DFT results

Task: estimate the rSCAN result for GaAl (space group R-3m) (-3% biaxial strain in the (0001) plane, other dimensions held).
Answer: DOS within ~0.2 eV of EF 0.355 states/eV per atom and average Fermi velocity 15.04 10⁵ m/s

Task: estimate the r2SCAN result for Ti2Ag (space group I4/mmm) (biaxially strained by +1.5% in the (001) plane).
Answer: DOS within ~0.2 eV of EF 0.495 states/eV per atom, average Fermi velocity 4.087 10⁵ m/s, ħω_p (directional average) 3.826 eV, intraband plasma energy for polarisation parallel to the basal plane 3.586 eV, Drude ħω_p (c-axis component) 4.266 eV and direction-averaged ρλ 15.98 10⁻¹⁶ Ω m²

Q: What does AM05 give for AlGaNAs (space group Pmm2)?
A: The DOS within ~0.2 eV of EF is 0.160 states/eV per atom, the average Fermi velocity is 4.505 10⁵ m/s, the ħω_p (directional average) is 2.569 eV and the direction-averaged ρλ is 35.99 10⁻¹⁶ Ω m².

Task: estimate the LAK result for V3Ge (space group Pm-3n) (constrained to the V3Sn lattice).
Answer: DOS within ~0.2 eV of EF 1.196 states/eV per atom